According to r²SCAN, rocksalt TaC has a conventional cell volume (Z = 4) of 88.89 Å³.
According to r²SCAN, CuTaS$_3$ (copper tantalum sulfide) (Pnma, No. 62) has a conventional cell volume of 398.9 Å³ and a number of atoms in the cell of 20.
According to rVV10, C$_6$H$_{12}$N$_3$OP (R3m, No. 160) has a conventional cell volume (hexagonal axes) of 538.2 Å³, a number of formula units Z of 3 and a volume per atom of 7.799 Å³.
According to r2SCAN+rVV10, PuO2(OH)2 (Pc) has a conventional cell volume (Z = 2) of 167.6 Å³ and a volume per atom of 11.97 Å³.
At the PBEsol level, KMgCdInSe$_2$S$_2$ (C2, No. 5) shows a conventional cell volume (Z = 2) of 442.6 Å³ and a volume per atom of 27.66 Å³.
At the r²SCAN level, intermetallic Y$_2$NiAuAl$_4$ (Amm2, No. 38) shows a conventional cell volume (Z = 2) of 297.6 Å³ and a volume per atom of 18.60 Å³.
At the PBEsol level, Fe4Pt4Ni (I4/mmm) shows a conventional cell volume (Z = 2) of 236.5 Å³ and a volume per atom of 13.14 Å³.
At the MS-PBEl level, Au$_2$CuPSe$_4$ (I-4, No. 82) shows a conventional cell volume of 367.4 Å³, a number of atoms in the cell of 16 and a volume per atom of 22.96 Å³.
At the r²SCAN level, Y3Zn3Al8 (Immm) shows a conventional cell volume (Z = 2) of 524.4 Å³ and a volume per atom of 18.73 Å³.
At the r2SCAN+rVV10 level, HfTiS$_4$ (hafnium titanium sulfide) (C2/m, No. 12) shows a conventional cell volume of 250.4 Å³ and a number of atoms in the cell of 12.
According to HSE06+D3, ZnBeS$_2$ (zinc beryllium sulfide) (I-42d, No. 122) has a conventional cell volume of 260.5 Å³, a number of formula units Z of 4 and a volume per atom of 16.28 Å³.
According to r²SCAN, intermetallic Hf$_2$ZrMn (Cmcm, No. 63) has a conventional cell volume (16 atoms) of 329.8 Å³ and a volume per atom of 20.61 Å³.